Simulation summary

## V3Ga2C [P4132]
PBEsol+DMFT at 600 K with a fixed double counting results
magnetic-ion PDOS normalized to the total DOS at the poorer DMFT gap edge (0 when the gap is absent or determined by a wide band): 0.00 %
electronic heat capacity coefficient by DMFT: 8.04 mJ/(mol K²)

## La2OsFeSi4 [Amm2]
PBEsol+DMFT results
electronic heat capacity coefficient: 14.848 mJ/(mol K²)

## a-Ge35Sb21Se44
r2SCAN+rVV10 results
remark: a learned potential made the glass
vibrational entropy at 300 K: 5.00 k_B per atom
vibrational zero-point energy: 25.0 meV per atom

## NiRh2Al4 [R-3m]
DFT (r2SCAN) results
distance to the convex hull: 50 meV per atom
energy of cohesion: 5.14 eV atom⁻¹
DOS at the Fermi level: 0.26 per eV per atom
bare Sommerfeld coefficient: 4.34 mJ/(mol K²)
density: 6.25 g/cm3

## Co2IrAl4 [R-3m]
DFT (r2SCAN) results
distance to the convex hull: 136 meV per atom
energy of cohesion: 4.97 eV atom⁻¹
DOS at the Fermi level: 0.59 per eV per atom
bare Sommerfeld coefficient: 9.66 mJ/(mol K²)
density: 7.40 g/cm3
spin-orbit-corrected formation energy per atom: -0.544 eV atom⁻¹

## ZrTiNSe [P-6m2]
PBEsol+DMFT results
electronic heat capacity coefficient: 4.836 mJ/(mol K²)

## BaSrIr2Si2 [P4mm]
r2SCAN+rVV10 results
distance to the convex hull: 0.0 meV per atom
energy of cohesion: 5.64 eV atom⁻¹
DOS at the Fermi level: 0.48 per eV per atom
bare Sommerfeld coefficient: 6.78 mJ/(mol K²)
density: 7.11 g/cm3
spin-orbit-corrected formation energy per atom: -0.787 eV atom⁻¹

## ordered Na0.2Li0.8F [C2/m]
r2SCAN, harmonic, at constant volume results
harmonic vibrational heat capacity at 298 K calculated with r2SCAN: 41.4 J/(mol K)

## Mg5RhPd6 [Immm]
DFT (r2SCAN) results
distance to the convex hull: 51 meV per atom
energy of cohesion: 3.80 eV atom⁻¹
DOS at the Fermi level: 0.37 per eV per atom
bare Sommerfeld coefficient: 10.6 mJ/(mol K²)
density: 7.76 g/cm3

## Ca2RuSi2 [C2/m]
r2SCAN, harmonic, at constant volume results
harmonic vibrational heat capacity at 298 K calculated with r2SCAN: 113.5 J/(mol K)

## K2EuP2S7 [C2]
r2SCAN+rVV10 results
distance to the convex hull: 13 meV per atom
energy of cohesion: 3.85 eV atom⁻¹
DOS at the Fermi level: 0.34 per eV per atom
bare Sommerfeld coefficient: 9.6 mJ/(mol K²)
density: 2.74 g/cm3

## Nb2V2CoNi [Amm2]
DFT (r2SCAN) results
distance to the convex hull: 24 meV per atom
energy of cohesion: 5.41 eV atom⁻¹
DOS at the Fermi level: 0.93 per eV per atom
bare Sommerfeld coefficient: 13.08 mJ/(mol K²)
density: 8.10 g/cm3

## Sc3MgCu4 [R-3m]
DFT (r2SCAN) results
distance to the convex hull: 8 meV per atom
energy of cohesion: 3.90 eV atom⁻¹
DOS at the Fermi level: 0.53 per eV per atom
bare Sommerfeld coefficient: 9.92 mJ/(mol K²)
density: 5.19 g/cm3

## NbZrTa2N4 [Pmm2]
PBEsol+DMFT results
electronic heat capacity coefficient: 6.576 mJ/(mol K²)

## YRhPtZn [F-43m]
DFT (r2SCAN) results
distance to the convex hull: 119 meV per atom
energy of cohesion: 4.95 eV atom⁻¹
DOS at the Fermi level: 0.54 per eV per atom
bare Sommerfeld coefficient: 5.04 mJ/(mol K²)
density: 11.03 g/cm3
spin-orbit-corrected formation energy per atom: -0.756 eV atom⁻¹

## TiVSn2S8 [P2/m], sheet, 2 layers
PBEsol+DMFT results
electronic heat capacity coefficient: 29.42 mJ/(mol K²)